Computed values

compound	space group	functional	remark	result
double perovskite Ba₂O₆SbY	-	DFT-r2SCAN	-	total magnetic moment 0.00 μB/formula unit
Yb(CH₃ON)₂(HCO₂)₃	C2	DFT-r2SCAN	-	net moment m per formula unit 1.0 μB
thallium monoselenide	R-3m	DFT-r2SCAN	-	total moment μ_tot 0.00 μB per formula unit
AsNaSr	P4/nmm	DFT-r2SCAN	-	total magnetic moment 0.00 μB per formula unit
Au₇Ti₅	C2/m	DFT-PBEsol	another spin order may be lower	net moment per formula unit 0.76 μB
Nd₃Se₆Y	R3	DFT-r2SCAN	4f moments left out	net magnetic moment 0.00 μB per formula unit
Hg₃Te₄Tl₂	C2/c	r2SCAN+rVV10	-	net moment m per formula unit 0.00 μB
As₂Nb₃Rh₂	Pnma	r2SCAN+rVV10	-	total magnetic moment 0.00 μB per formula unit
C₂HCl₅	P2₁/c	r2SCAN+rVV10	-	total magnetic moment per formula unit 0.00 μB
lithium vanadium disulfide	P6₃mc	r2SCAN+rVV10	the magnetic order is undecided	total spin moment 0.00 μB per formula unit
Co₅IrNb₂	Amm2	DFT-r2SCAN	-	magnetic moment 0.00 μB per formula unit
tetragonal Fe3B	I-4	DFT-r2SCAN	-	net magnetic moment 7.29 μB/formula unit
AuCuGa₂Te₄	Pc	DFT-HSE06	-	net moment m per formula unit 0.00 μB
ZrCuAl	Imma	DFT-r2SCAN	-	net moment per formula unit 1.05 μB
I₁₀Ta₇Te₂₄	P-1	r2SCAN+rVV10	-	total spin moment 0.00 μB/formula unit
LuAl3O6	P63/m	DFT-r2SCAN	-	magnetic moment 0.00 μB per formula unit
mercury(II) metavanadate	C2/c	r2SCAN+rVV10	-	net moment 0.00 μB/formula unit
Hg2PdCl7	P-1	r2SCAN+rVV10	-	magnetic moment per formula unit 0.00 μB
Cu₃KS₂	C2/m	DFT-HSE06	-	magnetic moment 0.00 μB/formula unit
AuNTi₂ MAX phase	-	DFT-r2SCAN	-	magnetic moment 0.00 μB/formula unit
Co8SiGe3	Pm-3m	DFT-PBEsol	doubtful; another spin order may be lower	total spin moment per formula unit 1.78 μB
Sc2S5	Fmmm	r2SCAN+rVV10	-	total magnetic moment 0.00 μB/formula unit
Cr₂N₄TiV	Pmmm	DFT-r2SCAN	another spin order may be lower	magnetic moment per formula unit 7.06 μB
HgMgS₄Zn₂	I-4	DFT-r2SCAN	-	magnetic moment 0.00 μB per formula unit
half-Heusler LuPtSb	F-43m	r2SCAN+rVV10	-	total magnetic moment 0.00 μB/formula unit
C₃La₂N₁₂Na₂	C2/m	DFT-r2SCAN	-	magnetic moment 0.00 μB per formula unit
Au₆Ti	R-3	DFT-r2SCAN	-	magnetic moment per formula unit 0.00 μB
HfW₃₁	Fm-3m	DFT-r2SCAN	-	net magnetic moment 0.00 μB/formula unit
IrNiPd₄	Amm2	DFT-r2SCAN	doubtful: two programs disagree under PBEsol; another spin order may be lower	magnetic moment 3.14 μB/formula unit
MnPPt₅	P4/mmm	DFT (LDA)	-	total moment μ_tot 4.41 μB per formula unit
B₂₀Li₃W₂Y₅	Cmmm	DFT-r2SCAN	-	net magnetic moment 0.00 μB per formula unit
CuFe₂NPd	P4/mmm	DFT-r2SCAN	another spin order may be lower	total spin moment per formula unit 5.94 μB